C2H8N10O2 (space group P21/c) / r²SCAN+rVV10 / electron mass (at 6° from a): 3.3 m_e / electron mass (at 6° from the normal to the ab plane): 16 m_e
MoO3 (molybdenum trioxide) (space group Pna21, orthorhombic), Cl(O) defect, lattice site 4a (0.2 0.29 0.46), growth environment most favourable for its incorporation / r²SCAN with HSE06 band edges (remark: further charges may be stable) / formation energy with Fermi level at valence band top (charge +1): -0.81 eV